Computed values

According to r2SCAN+U with independent particles and HSE06's gap, at long wavelengths, jacobsite (MnFe2O4) (gap: HSE06, wavelength: 589, thickness: 30) has a long-wave refractive index by independent particles of 2.31 and a long-wave birefringence by independent particles of 0.000. In the lab, it shows a refractive index of 2.3 (jacobsite, at 589 nm).